DFT results

[r²SCAN+SOC] Sc₃GaC (space group Pm3̄m), p-type carriers (remark: The undoped crystal's own electrons and holes change the coefficient by 10 μV/K or more up to 10²⁰ per cm³ at 300 K, up to 10²⁰ at 600 K and up to 10²¹ at 900 K, and the second set's often at heavier doping and lower temperature too. Those values, of which some even have their sign reversed, hang on the overlap, and on giving electrons and holes the same relaxation time. r2SCAN can close a real gap. HSE06 gives these bands no gap): highest power factor normalised by the relaxation time at 300 K = 8.5 ×10¹⁰ W/(m K² s), highest power factor normalised by the relaxation time at 600 K = 25 ×10¹⁰ W/(m K² s), highest power factor normalised by the relaxation time at 900 K = 32 ×10¹⁰ W/(m K² s)
[r²SCAN+SOC] orthorhombic Ru₂Si₃, p-type carriers (remark: The undoped crystal's own electrons and holes change the coefficient by 10 μV/K or more up to 10¹⁸ per cm³ at 900 K, and the second set's often at heavier doping and lower temperature too. Those values hang on the gap, and on giving electrons and holes the same relaxation time. HSE06 gives these bands a gap of 1.08 eV): highest power factor normalised by the relaxation time at 300 K = 2.6 ×10¹⁰ W/(m K² s), highest power factor normalised by the relaxation time at 600 K = 6.7 ×10¹⁰ W/(m K² s), highest power factor normalised by the relaxation time at 900 K = 11 ×10¹⁰ W/(m K² s)
[HSE06+SOC] GaSe (space group P-6m2), holes: highest power factor normalised by the relaxation time at 300 K = 5.2 ×10¹⁰ W/(m K² s), highest power factor normalised by the relaxation time at 600 K = 13 ×10¹⁰ W/(m K² s), highest power factor normalised by the relaxation time at 900 K = 21 ×10¹⁰ W/(m K² s)
[HSE06+SOC] half-Heusler ScNiSb (space group F-43m), electrons: highest power factor normalised by the relaxation time at 300 K = 19 ×10¹⁰ W/(m K² s), highest power factor normalised by the relaxation time at 600 K = 50 ×10¹⁰ W/(m K² s), highest power factor normalised by the relaxation time at 900 K = 84 ×10¹⁰ W/(m K² s)
[HSE06+SOC] CdZnTe2 (space group P3m1), electrons: highest power factor normalised by the relaxation time at 300 K = 1.3 ×10¹⁰ W/(m K² s), highest power factor normalised by the relaxation time at 600 K = 3.6 ×10¹⁰ W/(m K² s), highest power factor normalised by the relaxation time at 900 K = 6.7 ×10¹⁰ W/(m K² s)
[r²SCAN+SOC] Sr₂MgSbAs (space group Cmc2₁), p-type carriers: highest power factor normalised by the relaxation time at 300 K = 5.4 ×10¹⁰ W/(m K² s), highest power factor normalised by the relaxation time at 600 K = 14 ×10¹⁰ W/(m K² s), highest power factor normalised by the relaxation time at 900 K = 24 ×10¹⁰ W/(m K² s)
[HSE06+SOC] Bi₃ScO₆ (space group P2₁/c), p-type carriers: highest power factor normalised by the relaxation time at 300 K = 17 ×10¹⁰ W/(m K² s), highest power factor normalised by the relaxation time at 600 K = 27 ×10¹⁰ W/(m K² s), highest power factor normalised by the relaxation time at 900 K = 31 ×10¹⁰ W/(m K² s)
[hybrid DFT (HSE06)] Pr₂Ti₂O₅S₂ (space group I4/mmm), p-type carriers: highest power factor normalised by the relaxation time at 300 K = 11 ×10¹⁰ W/(m K² s), highest power factor normalised by the relaxation time at 600 K = 23 ×10¹⁰ W/(m K² s), highest power factor normalised by the relaxation time at 900 K = 43 ×10¹⁰ W/(m K² s)
[HSE06+SOC] chalcopyrite ZnSnAs₂, n-type conduction: highest power factor normalised by the relaxation time at 300 K = 1.6 ×10¹⁰ W/(m K² s), highest power factor normalised by the relaxation time at 600 K = 12 ×10¹⁰ W/(m K² s), highest power factor normalised by the relaxation time at 900 K = 33 ×10¹⁰ W/(m K² s)
[r²SCAN+SOC] ordered Ga₀.₂Al₀.₈P (space group Imm2), p-type carriers: highest power factor normalised by the relaxation time at 300 K = 19 ×10¹⁰ W/(m K² s), highest power factor normalised by the relaxation time at 600 K = 49 ×10¹⁰ W/(m K² s), highest power factor normalised by the relaxation time at 900 K = 84 ×10¹⁰ W/(m K² s)
[HSE06+SOC] ordered HfSe₁.₅S₁.₅ (space group Pm), n-type conduction: highest power factor normalised by the relaxation time at 300 K = 26 ×10¹⁰ W/(m K² s), highest power factor normalised by the relaxation time at 600 K = 59 ×10¹⁰ W/(m K² s), highest power factor normalised by the relaxation time at 900 K = 87 ×10¹⁰ W/(m K² s)
[r²SCAN+SOC] Zn₃BeO₄ (space group Pmn2₁), p-type carriers: highest power factor normalised by the relaxation time at 300 K = 12 ×10¹⁰ W/(m K² s), highest power factor normalised by the relaxation time at 600 K = 32 ×10¹⁰ W/(m K² s), highest power factor normalised by the relaxation time at 900 K = 48 ×10¹⁰ W/(m K² s)
[HSE06+SOC] La₂Ti₂O₇ (space group P2₁), n-type conduction: highest power factor normalised by the relaxation time at 300 K = 4.7 ×10¹⁰ W/(m K² s), highest power factor normalised by the relaxation time at 600 K = 11 ×10¹⁰ W/(m K² s), highest power factor normalised by the relaxation time at 900 K = 15 ×10¹⁰ W/(m K² s)
[r²SCAN+SOC] cubic perovskite RbPbCl₃ (space group Pm3̄m), n-type conduction: highest power factor normalised by the relaxation time at 300 K = 1.7 ×10¹⁰ W/(m K² s), highest power factor normalised by the relaxation time at 600 K = 4.7 ×10¹⁰ W/(m K² s), highest power factor normalised by the relaxation time at 900 K = 10 ×10¹⁰ W/(m K² s)
[hybrid DFT (HSE06)] DyCuOSe (space group P4/nmm), n-type conduction: (S²σ/τ)_max at T = 600 K subject to abs(S) ≥ 100 μV/K = 5.7 ×10¹⁰ W/(m K² s)
[HSE06+SOC] kesterite-type Ag₂ZnGeS₄, n-type conduction: highest power factor normalised by the relaxation time at 300 K = 1.8 ×10¹⁰ W/(m K² s), highest power factor normalised by the relaxation time at 600 K = 4.9 ×10¹⁰ W/(m K² s), highest power factor normalised by the relaxation time at 900 K = 8.7 ×10¹⁰ W/(m K² s)